Calculated properties

We ran r2SCAN+rVV10 on C₈H₉NO₄S in P1̄ and found that its elastic constant C24 is -4.2 GPa, its elastic constant C25 is -1.3 GPa, its elastic constant C26 is 2.8 GPa, its elastic constant C34 is 0.3 GPa, its elastic constant C35 is -1.4 GPa and its elastic constant C36 is -2.0 GPa.
When V₂CrO₄ in I4₁/a is calculated with r2SCAN+U, the elastic constant C11 is 327 GPa, the elastic constant C12 is 151 GPa, the elastic constant C13 is 106 GPa, the elastic constant C33 is 157 GPa, the elastic constant C44 is 75.0 GPa and the elastic constant C66 is 91.5 GPa.
When La2C2Cl in C2/c is calculated with r²SCAN, the elastic constant C11 is 79.0 GPa, the elastic constant C12 is 42.7 GPa, the elastic constant C13 is 31.8 GPa, the elastic constant C22 is 90.5 GPa, the elastic constant C23 is 43.1 GPa and the elastic constant C33 is 116 GPa.
We ran r2SCAN+U on Ni₂V₃WP₆O₂₄ in P1 and found that its elastic constant C11 is 213 GPa, its elastic constant C12 is 104 GPa, its elastic constant C13 is 111 GPa, its elastic constant C22 is 225 GPa, its elastic constant C23 is 117 GPa and its elastic constant C33 is 226 GPa.
When Ca2ZnP2 in Cmc21 is calculated with r²SCAN, the elastic constant C44 is 34.7 GPa, the elastic constant C55 is 47.7 GPa and the elastic constant C66 is 45.4 GPa.
When SrLaPt2In4 in Amm2 is calculated with r²SCAN, the elastic constant C44 is 20.6 GPa, the elastic constant C55 is 30.4 GPa and the elastic constant C66 is 61.0 GPa.
When V6CrRh in Cmmm is calculated with r²SCAN, the elastic constant C44 is 118 GPa and the elastic constant C55 is 60.9 GPa.
When AuYSrTe₃ in P2₁/m is calculated with r2SCAN+rVV10, the elastic constant C11 is 46.5 GPa, the elastic constant C12 is 23.0 GPa, the elastic constant C13 is 37.9 GPa, the elastic constant C22 is 87.0 GPa, the elastic constant C23 is 29.4 GPa and the elastic constant C33 is 52.5 GPa.
When C16H8F4I2N4 in P-1 is calculated with r2SCAN+rVV10, the elastic constant C11 is 27.2 GPa, the elastic constant C12 is 22.1 GPa, the elastic constant C13 is 11.7 GPa, the elastic constant C22 is 37.3 GPa, the elastic constant C23 is 14.8 GPa and the elastic constant C33 is 15.1 GPa.
When K2MgMo2O8·2H2O in P-1 is calculated with r²SCAN, the elastic constant C44 is 14.5 GPa, the elastic constant C55 is 15.5 GPa, the elastic constant C66 is 20.4 GPa, the elastic constant C14 is 4.8 GPa, the elastic constant C15 is 0.8 GPa and the elastic constant C16 is -9.5 GPa.
When ZnTiSb2O6 in P1 is calculated with r²SCAN, the elastic constant C11 is 135 GPa, the elastic constant C12 is 19.4 GPa, the elastic constant C13 is 51.0 GPa, the elastic constant C22 is 155 GPa, the elastic constant C23 is 53.5 GPa and the elastic constant C33 is 85.6 GPa.
When GaIn₃Pt₂Ca₂ in Cm is calculated with r²SCAN, the elastic constant C46 is 1.1 GPa.